Simulation summary

Calculations on Al2SeO6 (Pnnm) with r²SCAN yield an electron Frohlich coupling of 1.85, an electron polaron binding of 181 meV, an electron polaron mass of 1.0 m_e, a hole Frohlich coupling of 3.05, a hole polaron binding of 304 meV and a hole polaron mass of 3.8 m_e. Calculations on kesterite-type copper zinc silicon selenide with r²SCAN yield an electron Frohlich coupling of 0.189, an electron polaron binding of 6.0 meV, an electron polaron mass of 0.14 m_e, a hole Frohlich coupling of 0.464, a hole polaron binding of 15 meV and a mean longitudinal polar phonon of 32 meV. With r²SCAN, we obtain for monoclinic Mg3 O4 Zn1 (Cm, #8) an electron Frohlich coupling of 1.25, an electron polaron binding of 104 meV, an electron polaron mass of 0.42 m_e, a hole Frohlich coupling of 4.10 and a hole polaron binding of 355 meV. Calculations on cubic tungsten dinitride (Fd$\bar{3}$m, #227) with r²SCAN yield an electron Frohlich coupling of 0.354, an electron polaron binding of 47 meV, an electron polaron mass of 0.24 m_e and a mean longitudinal polar phonon of 133 meV. Calculations on Mg3PN (P4/mbm) with r²SCAN yield an electron Frohlich coupling of 0.996, an electron polaron binding of 49 meV, an electron polaron mass of 0.38 m_e, a hole Frohlich coupling of 1.16, a hole polaron binding of 58 meV and a hole polaron mass of 0.65 m_e. Calculations on orthorhombic Ge3 O4 (Pbam, #55) with r²SCAN yield an electron Frohlich coupling of 1.95, an electron polaron binding of 130 meV, an electron polaron mass of 1.2 m_e, a hole Frohlich coupling of 2.43, a hole polaron binding of 162 meV and a hole polaron mass of 2.2 m_e. With r2SCAN+rVV10 and r2SCAN, we obtain for rhombohedral K1 Se2 Sm1 (R$\bar{3}$m, #166) an electron Frohlich coupling of 1.96, an electron polaron binding of 50 meV, an electron polaron mass of 0.78 m_e, a hole Frohlich coupling of 2.12, a hole polaron binding of 54 meV and a hole polaron mass of 1.0 m_e. Calculations on monoclinic Ca1 Ge1 O5 Sn1 (C2/c, #15) with r²SCAN yield an electron Frohlich coupling of 2.12, an electron polaron binding of 118 meV, an electron polaron mass of 0.54 m_e and a mean longitudinal polar phonon of 54 meV.